First-principles data

We ran r²SCAN on Li₃Ni₄TiO₈ (#12) and found that its second-largest principal plasma energy ħω_p as a fraction of the largest is 0.71, its solar absorptance of a flat surface is 81 %, its visible light transmittance of a film 10 nm thick is 83 %, its plasmonic quality factor −ε_1/ε_2 at 633 nm is 0.00, its spectral reflectance at 633 nm is 17 % and its polarization contrast in reflectance at 633 nm is 2 points.
We ran r²SCAN on MgCuGa₂ (#136) and found that its second-largest principal plasma energy ħω_p as a fraction of the largest is 1, its solar absorptance of a flat surface is 21 %, its visible light transmittance of a film 10 nm thick is 16 %, its plasmonic quality factor −ε_1/ε_2 at 532 nm is 0.92, its spectral reflectance at 532 nm is 74 % and its polarization contrast in reflectance at 532 nm is 1 points.
When Sc₂C₃ (#220) is calculated with r²SCAN, the second-largest principal plasma energy ħω_p as a fraction of the largest is 1, the solar absorptance of a flat surface is 43 %, the visible light transmittance of a film 10 nm thick is 37 %, the plasmonic quality factor −ε_1/ε_2 at 633 nm is 0.51, the spectral reflectance at 633 nm is 61 % and the polarization contrast in reflectance at 633 nm is 0 points.
When MgPdAu₄ (#12) is calculated with r²SCAN, the second-largest principal plasma energy ħω_p as a fraction of the largest is 0.97, the solar absorptance of a flat surface is 30 %, the visible light transmittance of a film 10 nm thick is 36 %, the plasmonic quality factor −ε_1/ε_2 at 633 nm is 0.76, the spectral reflectance at 633 nm is 64 % and the polarization contrast in reflectance at 633 nm is 5 points.
We ran r²SCAN on ordered Zr₀.₅Ti₀.₅Pt₃ (#194) and found that its second-largest principal plasma energy ħω_p as a fraction of the largest is 0.59, its solar absorptance of a flat surface is 42 %, its visible light transmittance of a film 200 nm thick is 0.00 %, its plasmonic quality factor −ε_1/ε_2 at 555 nm is 0.00, its spectral reflectance at 555 nm is 60 % and its polarization contrast in reflectance at 555 nm is 3 points.
We ran r2SCAN+rVV10 on InSnS₂ (#166) and found that its second-largest principal plasma energy ħω_p as a fraction of the largest is 0.96, its solar absorptance of a flat surface is 53 %, its visible light transmittance of a film 10 nm thick is 29 %, its plasmonic quality factor −ε_1/ε_2 at 633 nm is 0.00, its spectral reflectance at 633 nm is 42 % and its polarization contrast in reflectance at 633 nm is 3 points.